| compound | space group | theory | remark | result |
|---|---|---|---|---|
| cubic NiReBa2O6 | Fm-3m | GGA-PBEsol | - | M_tot per f.u. 2.12 Bohr magnetons |
| trigonal Cu2Ni3Ru | P3m1 | GAM | another spin order may be lower | total magnetic moment per formula unit 2.24 μB |
| orthorhombic NiPdPtCo | Pmmm | DFT-LDA | another spin order may be lower | total magnetic moment per formula unit 3.35 μB |
| LiFeCl6 | P-1 | HSE06 hybrid DFT | - | magnetic moment per formula unit 0.00 μB |
| ScMnSi | P4/nmm | HSE06 hybrid DFT | other calculations of this phase find no net moment | total magnetic moment 3.86 μB per formula unit |
| tetragonal Ni5VAs | P4/mmm | DFT-LDA | - | magnetic moment per formula unit 0.47 μB |
| trigonal MnCrSb2 | P-3m1 | r2SCAN meta-GGA | - | net magnetic moment 7.05 μB/formula unit |
| Cs2AgAuS2 | C2/m | r2SCAN+rVV10 | - | magnetic moment 0.00 μB per formula unit |
| trigonal MnTiHfBa3O9 | P3m1 | AM05 | another spin order may be lower | total spin moment 3.0 μB per formula unit |
| orthorhombic AlCdSr | Imma | GGA-PBE | - | magnetic moment 0.00 μB per formula unit |
| trigonal Mg4O5H2 | P-3m1 | r2SCAN+rVV10 | - | net magnetic moment 0.00 μB/formula unit |
| NaTa2S4 | Pmm2 | r2SCAN meta-GGA | - | net magnetic moment 0.00 μB/formula unit |
| FeI2 | P-3m1 | r2SCANh | in its own antiferromagnetic order | total magnetic moment 0.00 μB per formula unit |
| Fe4P5O13 | P-1 | mBEEF | not the ground state | total magnetic moment 19.00 μB/formula unit |
| tetragonal Ni4Pt4PdCo4 | I4/m | GGA-PBEsol | another spin order may be lower | magnetic moment 11.85 μB per formula unit |
| triclinic Mn3O2F6 | P-1 | r2SCAN+U | - | magnetic moment 11.0 μB per formula unit |